Calculated properties

Formula, Symmetry, System, Functional, Result
NaZr2(PO4)3, R-3c, holes, HSE06 with spin–orbit coupling, Seebeck coefficient at 300 K (doping 1e+18 per cm³) 606 μV/K; Seebeck coefficient at 300 K (doping 1e+19 per cm³) 408 μV/K; Seebeck coefficient at 300 K (doping 1e+20 per cm³) 216 μV/K; Seebeck coefficient at 300 K (doping 1e+21 per cm³) 63 μV/K
TlTbTe2, R-3m, electrons, HSE06, Seebeck coefficient at 300 K (doping 1e+18 per cm³) -598 μV/K; Seebeck coefficient at 300 K (doping 1e+19 per cm³) -400 μV/K; Seebeck coefficient at 300 K (doping 1e+20 per cm³) -208 μV/K; Seebeck coefficient at 300 K (doping 1e+21 per cm³) -55 μV/K
CdIn4As4Se, R3m, conduction-band electrons, HSE06 with spin–orbit coupling, Seebeck coefficient at 300 K (doping 1e+18 per cm³) -109 μV/K; Seebeck coefficient at 300 K (doping 1e+19 per cm³) -36 μV/K
MgZn2TeO6, C2/c, holes, HSE06 with spin–orbit coupling, Seebeck coefficient at 300 K (doping 1e+18 per cm³) 774 μV/K; Seebeck coefficient at 300 K (doping 1e+19 per cm³) 576 μV/K; Seebeck coefficient at 300 K (doping 1e+20 per cm³) 378 μV/K; Seebeck coefficient at 300 K (doping 1e+21 per cm³) 181 μV/K